Computed values

| Compound | Space group | Theory | ZPVE (r²SCAN) [meV per atom] | Vibrational contribution to the entropy at 298 K using the r²SCAN functional [J/(mol K)] |
|---|---|---|---|---|
| F$_{5}$H$_{4}$NO$_{2}$ | I$\bar{4}$ | r²SCAN+rVV10, harmonic | 144.6 | 258 |